Formula & Symmetry & Functional & Remark & Result \\
\hline
GeSe (germanium(II) selenide) & R-3m & r2SCAN + spin-orbit coupling & The undoped crystal's own electrons and holes change the coefficient by 10 μV/K or more up to 10¹⁹ per cm³ at 300 K, up to 10²⁰ at 600 K and up to 10²⁰ at 900 K, and the second set's often at heavier doping and lower temperature too. Those values, of which some even have their sign reversed, hang on the gap, and on giving electrons and holes the same relaxation time. r2SCAN usually makes a gap too narrow. HSE06 gives these bands a gap of 0.23 eV & undoped Seebeck coefficient at 300 K -136 μV K⁻¹; undoped Seebeck coefficient at 600 K -93 μV K⁻¹; undoped Seebeck coefficient at 900 K -77 μV K⁻¹ \\
chalcostibite copper antimony disulphide & - & r2SCAN + spin-orbit coupling & The undoped crystal's own electrons and holes change the coefficient by 10 μV/K or more up to 10¹⁹ per cm³ at 900 K, and the second set's often at heavier doping and lower temperature too. Those values, of which some even have their sign reversed, hang on the gap, and on giving electrons and holes the same relaxation time. r2SCAN usually makes a gap too narrow & undoped Seebeck coefficient at 600 K -550 μV K⁻¹; undoped Seebeck coefficient at 900 K -361 μV K⁻¹ \\